{"compound": "Sc2Te3", "space_group": "Fddd", "method": "DFT-r2SCAN", "total magnetic moment [μB/formula unit]": 0.00}
{"compound": "YNi4P4", "space_group": "P4/mmm", "method": "DFT-r2SCAN", "total magnetic moment per formula unit [μB]": 0.00}
{"compound": "orthorhombic CsPbCl3", "space_group": "Pnma", "method": "r²SCAN+rVV10", "magnetic moment [μB/formula unit]": 0.00}
{"compound": "CuMgS2", "space_group": "P-6m2", "method": "DFT-PBE", "net magnetic moment [μB per formula unit]": 0.34}
{"compound": "Mg3SiPo", "space_group": "R-3m", "method": "r²SCAN+rVV10", "total magnetization [μB per formula unit]": 0.00}
{"compound": "melilite-type Ca2ZnGe2O7", "method": "r²SCAN+rVV10", "total magnetic moment per formula unit [μB]": 0.00}
{"compound": "NaBaN", "space_group": "P213", "method": "DFT-r2SCAN", "net magnetic moment [μB/formula unit]": 0.00}
{"compound": "MnCoPtNi", "space_group": "Pmmm", "method": "DFT-PBE", "remark": "another spin order may be lower", "magnetic moment per formula unit [μB]": 5.59}
{"compound": "Na3Tl3FeO8", "space_group": "C2/m", "method": "DFT-r2SCAN", "total magnetic moment [μB/formula unit]": 0.00}
{"compound": "Pb2FeTaO6", "space_group": "P4/mmm", "method": "DFT-PBEsol", "remark": "not the ground state", "magnetic moment [μB/formula unit]": 3.61}
{"compound": "low-temperature Mg2NiH4", "method": "DFT-r2SCAN", "net moment per formula unit [μB]": 0.00}
{"compound": "WTeSe", "space_group": "P-3m1", "method": "vdW-DF-cx", "total spin moment [μB/formula unit]": 0.00}
{"compound": "Na4Bi2O5", "space_group": "P-1", "method": "DFT-HSE06", "net magnetic moment [μB per formula unit]": 0.00}
{"compound": "Co3Cu5", "space_group": "Pmm2", "method": "DFT-HSE06", "remark": "another spin order may be lower", "total magnetic moment per formula unit [μB]": 5.93}
{"compound": "Mn2V8CGe6", "space_group": "P-31m", "method": "DFT-PBE", "remark": "another spin order may be lower", "net magnetic moment [μB per formula unit]": 3.43}
{"compound": "C12H14N2NiO4", "space_group": "C2/c", "method": "r²SCAN+rVV10", "magnetic moment [μB per formula unit]": 0.00}